Compound & System & Method & Remark & Result \\
\hline
amorphous TeO2 & interstitial O, mean over sites & hybrid DFT (HSE06) & this method failed its lab check; a learned potential made the glass; only 2 of 6 sites gave a value & effective correlation energy U (charge 0) 1.45 eV \\
amorphous Ta2O5 & Cu on Ta's site, mean over sites & hybrid DFT (HSE06) & this method failed its lab check; a learned potential made the glass & effective correlation energy U (charge -3) 2.39 eV \\
non-crystalline HfSiO4 & point defect Ni_i, ⟨…⟩ over sites & hybrid DFT (HSE06) & this method failed its lab check; a learned potential made the glass; only 2 of 6 sites gave a value & effective correlation energy U (charge +2) 3.06 eV \\
non-crystalline Si2N2O & point defect Nb_Si, ⟨…⟩ over sites & hybrid DFT (HSE06) & this method failed its lab check in oxides; a learned potential made the glass & effective correlation energy U (charge 0) 1.03 eV \\